compound & space group & functional & remark & total magnetization per formula unit [μB] \\
\hline
monoclinic CuReO4 (copper(I) perrhenate) & P21/c & r2SCAN+U+rVV10 & - & 0.00 \\
orthorhombic PdCl2 (palladous chloride) & Pnnm & PBE & - & 0.00 \\
Co8Te & I4/mmm & r2SCAN & - & 13.92 \\
orthorhombic AlZn2PdGd & Imm2 & HSE06 & another spin order may be lower & 7.44 \\